Calculated properties

According to LDA, HCdOBr (P63mc) has a volume of the unit cell of 123.4 Å³ and a number of formula units Z of 2.
According to PBEsol, ferroelectric LiNbO3 (R3c) has a cell volume (hexagonal axes, 30 atoms) of 315.6 Å³.
According to r2SCAN, Sc2Mg6N (P-3m1) has a unit cell volume of 367.9 Å³, a number of atoms in the cell of 18 and a volume per atom of 20.44 Å³.
At the HSE06 level, SiC (silicon carbide) (Imm2) shows a cell volume V (12 atoms) of 129.5 Å³.
According to MACE-MPA-0 (machine-learned potential), TiNb (Pm-3m) has a conventional cell volume (2 atoms) of 35.20 Å³.
According to HSE06+D3(BJ), SrH2S2 (P-3m1) has a unit-cell volume of 103.7 Å³ and a number of formula units Z of 1.
At the PET-OMat-S (machine-learned potential) level, MnCoGa2 (P4/mmm) shows a unit cell volume (Z = 1) of 50.79 Å³.
According to PET-OMat-S+D3(BJ) (machine-learned potential), MgAu2F12 (P-4m2) has a unit cell volume (15 atoms) of 235.1 Å³.
According to r2SCAN, RbK2TiCl6 (R-3) has a cell volume (hexagonal axes) of 931.5 Å³ and a number of formula units Z of 3.
According to mBEEF, Rb2HfBr6 (Fm-3m) has a volume of the unit cell (Z = 4) of 1286 Å³ and a volume per atom of 35.73 Å³.
At the PBE level, MgBe2Cl6 (Fdd2) shows a cell volume V (72 atoms) of 2096 Å³.
At the PET-OMat-S (machine-learned potential) level, KTlH4N2 (Pm) shows a unit cell volume of 121.2 Å³, a number of atoms in the cell of 8 and a volume per atom of 15.14 Å³.